First-principles data

r²SCAN+rVV10 predicts that monoclinic PtTe3 (space group C2/m) has a magnetic moment of 0.00 μB/formula unit. PW91 gives cubic TmCd (space group Pm-3m) (remark: other calculations of this phase find no net moment) a net moment m per formula unit of 1.28 μ_B. r²SCAN predicts that monoclinic RbNaNiO3 (space group C2/c) has a total magnetic moment of 0.00 μB per formula unit. r²SCAN+rVV10 gives orthorhombic BaIn2Br4 (space group Pmn21) a net moment m per formula unit of 0.00 μ_B.